r2SCAN+rVV10 run on ordered Ba0.5Ca0.5AgBi (P-3m1) finished: volume = 29.2 Å3/atom
r2SCAN+U run on MnVSbO6 (Pbcn) finished: ratio of bulk to shear moduli (K/G) = 2.10, compressional wave velocity = 6.76 km/s, transverse sound velocity = 3.65 km/s, average elastic wave velocity vm = 4.07 km/s, Debye characteristic temperature = 545 K, minimum lattice thermal conductivity = 1.6 W/m-K
r2SCAN run on Fe13Pt3 (Amm2) finished: plasma energy ħω_p = 5.22 eV, Fermi-surface rms average of vF = 5.04 ×10⁵ m/s, ρλ = 13.5 ×10⁻¹⁶ Ω m², minimum plasma frequency = 4.98 eV, highest plasma frequency ωp in any direction = 5.39 eV, ρλ along the most favorable axis = 13.3 ×10⁻¹⁶ Ω m²
r2SCAN+rVV10 run on K6CoSe4 (P63mc) finished: elastic stiffness C11 = 41.7 GPa, elastic stiffness C12 = 16.7 GPa, elastic stiffness C13 = 16.7 GPa, elastic stiffness C33 = 28.6 GPa, elastic stiffness C44 = 12.3 GPa
r2SCAN+rVV10 shifted to the HSE06 gap run on CsLuTe2 (P63/mmc) finished: ordinary index no at 589 nm (E ⊥ c) = 2.78, refractive index for 589 nm light polarised parallel to the c-axis = 2.63
r2SCAN run on Pt8Al2Si (C2/m) finished: elastic stiffness C11 = 234 GPa, elastic stiffness C12 = 191 GPa, elastic stiffness C13 = 160 GPa, elastic stiffness C22 = 309 GPa, elastic stiffness C23 = 181 GPa, elastic stiffness C33 = 317 GPa
PET-OMAD-S (machine-learned potential) run on Pb6CdTe7 (I4/mmm) finished: K0 = 42 GPa
r2SCAN+U run on LaMnGaO5 (Pbam) finished: conduction-band effective mass = 3.70 mₑ
r2SCAN+rVV10 run on La4Ir2Au (R-3m) finished: theoretical band gap = 0.00 eV
r2SCAN+rVV10 run on SbP2O6F2 (P-3) finished: average Bader volume per Sb atom = 11.6 Å³, average Bader volume per P atom = 2.8 Å³, average Bader volume per O atom = 16.0 Å³, average Bader volume per F atom = 15.6 Å³
r2SCAN run on Rb3TlPu2O9 (P-3m1) finished: E_f = -2.15 eV atom⁻¹
r2SCAN run on ScCu5Al7 (Imm2) finished: ratio of absorption cross-section to particle volume for a small sphere suspended in water at wavelengths of 400 to 700 nm = 9.8 μm²/μm³, ratio of absorption cross-section to particle volume for a small sphere suspended in water at wavelengths of 700 to 1350 nm = 4.3 μm²/μm³
r2SCAN with HSE06 band edges run on SrGe2P2 (P42mc), Vac_P finished: number of unpaired electrons (q = +1) = 0.00, number of unpaired electrons (q = 0) = 1, number of unpaired electrons (q = -1) = 0.00
r2SCAN run on SrB12H12 (P31c) finished: number of 2p electrons per boron atom in filled states = 2.4, occupied B 2p band centre relative to the VBM = -2.35 eV, number of 1s electrons per hydrogen atom in filled states = 1.0, occupied H 1s band centre relative to the VBM = -2.48 eV
r2SCAN+rVV10 run on Ba2ZnAsN (P21/m), at a temperature of 600 K finished: 100 × F_cubic/F_harmonic at classical thermal displacements = 30, percentage contribution of four-phonon processes to the scattering of heat-carrying phonons = 13, off-diagonal contribution to lattice thermal conductivity in percent = 12
r2SCAN+rVV10 with HSE06 band edges run on rhombohedral Ba3As2O8(0001) covered by TiSi2(010) [Fddd] (remark: this method failed a lab check: a barrier's change between two metals on one substrate) finished: φBn = 1.65 eV, φBp = 4.62 eV
r2SCAN+U run on Cs2KVOF5 (I4mm) finished: conduction-band effective mass = 11.00 mₑ
r2SCAN run on ZrOsGe (P-62m) finished: average partial charge on zirconium by Bader partitioning = 1.67 e, average partial charge on osmium by Bader partitioning = -1.04 e, average partial charge on germanium by Bader partitioning = -0.63 e
HSE06 run on ordered Hg0.5Zn0.5Se (Pna21) finished: theoretical band gap = 1.01 eV
r2SCAN run on LiUN2 (I41/amd), at a temperature of 600 K finished: 100 × F_cubic/F_harmonic at classical thermal displacements = 18, percentage contribution of four-phonon processes to the scattering of heat-carrying phonons = 7, off-diagonal contribution to lattice thermal conductivity in percent = 8
r2SCAN+rVV10 run on Sn2TaSe6 (C2/m) finished: DOS at EF = 0.19 per eV per atom
r2SCAN run on YMn4B (P6/mmm) finished: ρ × λ (worst axis) = 43.7 ×10⁻¹⁶ Ω m², transport spin polarisation = 53 %
HSE06 run on CsKAgSb (P21/m), -3.6% equibiaxial strain in (001), other strain components zero finished: lowest zone-centre optic mode frequency (negative when imaginary) = 47.65 cm⁻¹
PET-OMat-S (machine-learned potential) run on Hf2Si3C5 (Imm2) finished: volume = 11.4 Å3/atom